DFT results

With r2SCAN+rVV10, we obtain for orthorhombic Ba$_2$PtS$_3$ (space group Immm) a nearest-neighbour Pt–S distance of 2.36 Å and a nearest-neighbour Ba–S distance of 3.12 Å.
Calculations on monoclinic C$_4$H$_8$N$_2$O$_3$ (space group P2$_1$/c) with r2SCAN+rVV10 yield a nearest-neighbour H–N distance of 1.02 Å, a nearest-neighbour C–H distance of 1.09 Å and a nearest-neighbour C–O distance of 1.24 Å.